First-principles data

| crystal | symmetry | theory | result |
|---|---|---|---|
| MgGa2S4 | I-4 | DFT (r2SCAN) | single-crystal elastic constant C11 63.4 GPa; single-crystal elastic constant C12 28.5 GPa; single-crystal elastic constant C13 37.8 GPa; single-crystal elastic constant C33 62.7 GPa; single-crystal elastic constant C44 37.1 GPa; single-crystal elastic constant C66 30.6 GPa |
| YMgAg4 | C2/m | DFT (r2SCAN) | single-crystal elastic constant C11 125 GPa; single-crystal elastic constant C12 72.8 GPa; single-crystal elastic constant C13 58.3 GPa; single-crystal elastic constant C22 88.1 GPa; single-crystal elastic constant C23 67.1 GPa; single-crystal elastic constant C33 101 GPa |
| P1 Se4 Y1 | P-1, No. 2 | r2SCAN+rVV10 | single-crystal elastic constant C24 -1.6 GPa; single-crystal elastic constant C25 0.4 GPa; single-crystal elastic constant C26 0.5 GPa; single-crystal elastic constant C34 2.9 GPa; single-crystal elastic constant C35 -0.2 GPa; single-crystal elastic constant C36 0.7 GPa |
| Hf2 O12 P2 S1 | Cc, No. 9 | DFT (r2SCAN) | single-crystal elastic constant C11 170 GPa; single-crystal elastic constant C12 84.3 GPa; single-crystal elastic constant C13 68.0 GPa; single-crystal elastic constant C22 168 GPa; single-crystal elastic constant C23 67.0 GPa; single-crystal elastic constant C33 65.5 GPa |
| RhPt5 | P4/mmm | DFT (r2SCAN) | single-crystal elastic constant C11 398 GPa; single-crystal elastic constant C12 175 GPa; single-crystal elastic constant C13 218 GPa; single-crystal elastic constant C33 342 GPa; single-crystal elastic constant C44 78.3 GPa; single-crystal elastic constant C66 55.9 GPa |
| Bi1 C2 Hf4 In1 | P-6m2, No. 187 | DFT (r2SCAN) | single-crystal elastic constant C11 254 GPa; single-crystal elastic constant C12 87.9 GPa; single-crystal elastic constant C13 75.6 GPa; single-crystal elastic constant C33 249 GPa; single-crystal elastic constant C44 84.4 GPa |
| F1 O7 Ru1 Ta2 | Cmmm, No. 65 | DFT (r2SCAN) | single-crystal elastic constant C11 409 GPa; single-crystal elastic constant C12 177 GPa; single-crystal elastic constant C13 77.6 GPa; single-crystal elastic constant C22 490 GPa; single-crystal elastic constant C23 54.9 GPa; single-crystal elastic constant C33 655 GPa |
| Ge1 Ni1 O3 | Pmma, No. 51 | r2SCAN+U | single-crystal elastic constant C11 60.0 GPa; single-crystal elastic constant C12 57.2 GPa; single-crystal elastic constant C13 50.8 GPa; single-crystal elastic constant C22 342 GPa; single-crystal elastic constant C23 78.9 GPa; single-crystal elastic constant C33 159 GPa |